Computed values

Task: estimate the r2SCAN result for a neutral As monovacancy (VAs) in Al₂AsP (#115) (As-rich limit).
Answer: formation energy of the unrelaxed defect 4.75 eV and change in net magnetisation 1 Bohr magnetons